Q: What does r²SCAN give for monoclinic ordered Hg₀.₅Zn₀.₅Se (No. 8) (Pm order with 50% unlike pairs)?
A: The volume is 26.0 Å³ per atom.

Q: What does r²SCAN give for cubic LaAu₅ (No. 216)?
A: The volume is 20.4 Å³ per atom.

Task: estimate the GGA-PBEsol result for orthorhombic Au₂HgSiS₂Se₂ (No. 42).
Answer: volume 23.1 Å³ per atom

Q: What does r²SCAN give for tetragonal Hf₂TiOs₂Pt₂ (No. 139)?
A: The volume is 16.5 Å³ per atom.